{"compound": "tetragonal In2AsBi", "space_group": "I-42d", "method": "GGA-PBEsol", "cell volume (Z = 4) [Å³]": 522.6}
{"compound": "triclinic HgZnCr2O8", "space_group": "P-1", "method": "r2SCAN+rVV10", "cell volume (12 atoms) [Å³]": 160.7, "volume per atom [Å³]": 13.39}
{"compound": "orthorhombic AlZrZnSn", "space_group": "Pmmm", "method": "r2SCAN+D3(BJ)-ATM", "cell volume (Z = 1) [Å³]": 73.53}
{"compound": "Rb2LiGaF6", "space_group": "Fm-3m", "method": "GGA-PBEsol", "cell volume (40 atoms) [Å³]": 541.3}
{"compound": "NiPdO4", "space_group": "P2/m", "method": "r2SCAN+rVV10", "cell volume [Å³]": 62.40, "number of formula units Z": 1}
{"compound": "tetragonal MoRuHg", "space_group": "I4mm", "method": "GGA-PBEsol", "cell volume (6 atoms) [Å³]": 97.93}
{"compound": "CuCo5Te8", "space_group": "F-43m", "method": "vdW-DF-C09", "cell volume (56 atoms) [Å³]": 1190, "volume per atom [Å³]": 21.25}
{"compound": "K2SiH6", "space_group": "Fm-3m", "method": "r²SCAN", "cell volume (36 atoms) [Å³]": 466.5, "volume per atom [Å³]": 12.96}
{"compound": "monoclinic Mg2Be2Te3Se", "space_group": "C2", "method": "r2SCAN+rVV10", "cell volume [Å³]": 411.8, "number of formula units Z": 2, "volume per atom [Å³]": 25.74}
{"compound": "rhombohedral Mn2CoGa", "space_group": "R-3m", "method": "r²SCAN", "cell volume (hexagonal axes) [Å³]": 621.6, "number of formula units Z": 12}
{"compound": "tetragonal SrCd4Ge3", "space_group": "P4/mmm", "method": "r²SCAN", "cell volume (Z = 1) [Å³]": 189.4}
{"compound": "In3Ga3PSb5", "space_group": "Pmm2", "method": "r²SCAN", "cell volume [Å³]": 292.7, "number of atoms in the cell": 12}
{"compound": "tetragonal Rb2TlNbSe4", "space_group": "I-42m", "method": "r2SCAN+rVV10", "cell volume (Z = 2) [Å³]": 529.0, "volume per atom [Å³]": 33.06}
{"compound": "tetragonal Ga3P2Sb", "space_group": "I-4m2", "method": "GGA-PBE", "cell volume (12 atoms) [Å³]": 287.1, "volume per atom [Å³]": 23.92}
{"compound": "orthorhombic TiPtSi", "space_group": "Pnma", "method": "GGA-PBE", "cell volume [Å³]": 179.8, "number of atoms in the cell": 12}
{"compound": "YBiO2Se", "space_group": "Cmcm", "method": "GGA-PBEsol", "cell volume [Å³]": 351.8, "number of formula units Z": 4, "volume per atom [Å³]": 17.59}
{"compound": "Nb3CO2", "space_group": "Amm2", "method": "optPBE-vdW", "cell volume (12 atoms) [Å³]": 145.0}
{"compound": "monoclinic GaGeBi2", "space_group": "Pm", "method": "r2SCAN+rVV10", "cell volume (Z = 20) [Å³]": 2457}
{"compound": "tetragonal AgNiZn2", "space_group": "P4/mmm", "method": "r²SCAN", "cell volume (4 atoms) [Å³]": 54.09, "volume per atom [Å³]": 13.52}
{"compound": "Ga2Al3P2Sb3", "space_group": "R3m", "method": "SOGGA", "cell volume (hexagonal axes) [Å³]": 751.1, "number of atoms in the cell": 30}
{"compound": "triclinic MnSnF4", "space_group": "P-1", "method": "r2SCAN+U", "cell volume [Å³]": 175.1, "number of atoms in the cell": 12}
{"compound": "trigonal YAgS2", "space_group": "P3m1", "method": "GGA-PBEsol", "cell volume (4 atoms) [Å³]": 89.17, "volume per atom [Å³]": 22.29}
{"compound": "monoclinic CaMgAs2O7", "space_group": "C2", "method": "r2SCAN+rVV10", "cell volume (22 atoms) [Å³]": 278.7}
{"compound": "tetragonal LiHfSiAs", "space_group": "P4/nmm", "method": "r²SCAN", "cell volume (Z = 2) [Å³]": 130.9, "volume per atom [Å³]": 16.36}
{"compound": "orthorhombic Sr2TeO5", "space_group": "P212121", "method": "r²SCAN", "cell volume [Å³]": 448.3, "number of formula units Z": 4}
{"compound": "Ca2TiNbO6", "space_group": "P4/mmm", "method": "GGA-PBE", "cell volume (10 atoms) [Å³]": 124.1}
{"compound": "K18BiP5", "space_group": "Cm", "method": "r2SCAN+rVV10", "cell volume [Å³]": 1714, "number of atoms in the cell": 48, "volume per atom [Å³]": 35.70}
{"compound": "BaIn2Te4", "space_group": "P4/nbm", "method": "GGA-PBEsol", "cell volume [Å³]": 507.3, "number of atoms in the cell": 14}
{"compound": "La2Pd2PAsO2", "space_group": "P4mm", "method": "HSE", "cell volume (8 atoms) [Å³]": 145.6, "volume per atom [Å³]": 18.21}
{"compound": "rhombohedral HfTa2Nb2C5", "space_group": "R-3m", "method": "GGA-PBE", "cell volume (hexagonal axes, 30 atoms) [Å³]": 344.3}
{"compound": "cubic KBaBi", "space_group": "F-43m", "method": "r²SCAN", "cell volume [Å³]": 587.0, "number of atoms in the cell": 12}
{"compound": "orthorhombic MgAsF5", "space_group": "Immm", "method": "PET-MAD-S 1.6 (machine-learned potential)", "cell volume (Z = 2) [Å³]": 189.6, "volume per atom [Å³]": 13.55}